Calculated properties

[DFT-r2SCAN] Co2AlGe in P4/mmm: volume of the unit cell = 46.48 Å³, number of formula units Z = 1
[MACE-MPA-0 (machine-learned potential)] Ti3Pt3Ge2Si in Imm2: volume of the unit cell (Z = 2) = 318.4 Å³, volume per atom = 17.69 Å³
[DFT-r2SCAN] CdZn3SiO6 in R3m: volume of the unit cell (hexagonal axes, 33 atoms) = 375.7 Å³
[DFT-PBEsol] TlYSn2O6 in I-42m: volume of the unit cell (20 atoms) = 261.1 Å³, volume per atom = 13.05 Å³
[DFT-r2SCAN] YScCO in R-3m: volume of the unit cell (hexagonal axes, Z = 6) = 372.1 Å³
[DFT-PBEsol] SiTiN2 in R-3m: volume of the unit cell (hexagonal axes) = 101.3 Å³, number of atoms in the cell = 12
[r²SCAN+rVV10] Ca3SnSe4 in P4/mmm: volume of the unit cell (8 atoms) = 209.4 Å³
[r²SCANh] RhTa7Nb7ReO40 in Cm: volume of the unit cell (Z = 2) = 1984 Å³
[DFT-PBE] MgGeSe2 in P3m1: volume of the unit cell = 106.8 Å³, number of formula units Z = 1
[SevenNet-0 (machine-learned potential)] LuAl2Ga6 in P6/mmm: volume of the unit cell (Z = 1) = 164.1 Å³
[DFT (LDA)] Mg2PbSiP4 in I-4: volume of the unit cell = 364.4 Å³, number of atoms in the cell = 16
[PBE+D3(BJ)] Ga2SeS in P-3m1: volume of the unit cell = 183.8 Å³, number of formula units Z = 2, volume per atom = 22.97 Å³
[DFT-PBEsol] Ta11Cr in Cmmm: volume of the unit cell = 412.2 Å³, number of atoms in the cell = 24
[r²SCAN+rVV10] Y2N in R-3m: volume of the unit cell (hexagonal axes, Z = 3) = 188.5 Å³
[r²SCAN+rVV10] HfCl2 (hafnium dichloride) in R3m: volume of the unit cell (hexagonal axes) = 186.3 Å³, number of formula units Z = 3
[PET-MAD-S 1.6 (machine-learned potential)] WAl3 in I4/mmm: volume of the unit cell (8 atoms) = 118.8 Å³, volume per atom = 14.85 Å³